Calculated properties

Q: What does r2SCAN+rVV10 with HSE06 band edges give for P63/mmc Nb2AlC(0001) on P-3m1 Ge2Sb2Te5(0001) (remark: this method failed a lab check: a barrier's change between two metals on one substrate)?
A: The Schottky barrier to the conduction band is -0.06 eV and the Schottky barrier to the valence band is 0.40 eV.

Task: estimate the optB88-vdW result for a (110)-oriented AuCa₂Pt surface (P4/mmm) (12.4 Å film).
Answer: workfunction 3.2 eV

Task: estimate the r²SCAN result for Co₂Ir₃Rh₂ (C2/m).
Answer: K_0 287 GPa

Q: What does DD-RSH-CAM give for an O-site vacancy (V(O)) in struvite (NH₄MgPO₄·6H₂O) (remark: further charges may be stable)?
A: The (2+/0) charge transition level above the VBM is 4.89 eV and the (2+/0) charge transition level below the CBM is 4.98 eV.

Q: What does r²SCAN give for a (110)-oriented Al₂₀GdV₂ surface (Fd-3m) (outermost layer a half-occupied layer of VAl, subsurface 2 Al)?
A: The out-of-plane displacement of outer vanadium atoms (positive away from the slab centre) is -0.02 angstrom and the out-of-plane displacement of outer aluminum atoms (positive away from the slab centre) is -0.32 angstrom.

Task: estimate the r²SCAN result for OsTh₂Zn (P2₁/m).
Answer: average Bader volume of Th 24.6 Å3, average Bader volume of Os 27.9 Å3 and average Bader volume of Zn 20.7 Å3

Task: estimate the HSE06 + spin-orbit coupling result for p-type transport in BeCuGaSe₃ (Cm).
Answer: S at carrier concentration 1e+18 cm⁻³ and T = 900 K 662 uV/K, S at carrier concentration 1e+19 cm⁻³ and T = 900 K 464 uV/K, S at carrier concentration 1e+20 cm⁻³ and T = 900 K 266 uV/K and S at carrier concentration 1e+21 cm⁻³ and T = 900 K 86 uV/K

Task: estimate the r²SCAN result for In₃Pd₄SnSr₂ (P-4m2).
Answer: interband part of Im ε(ω) at a photon energy of 0.5 eV 89, interband part of Im ε(ω) at a photon energy of 0.75 eV 54, interband part of Im ε(ω) at a photon energy of 1 eV 43, interband part of Im ε(ω) at a photon energy of 1.25 eV 25, interband part of Im ε(ω) at a photon energy of 1.5 eV 20 and interband part of Im ε(ω) at a photon energy of 2 eV 8.3